DFT results

Ag3BrI2 (Imm2, No. 44) | r²SCAN | volume of the conventional unit cell (Z = 2): 404.3 Å³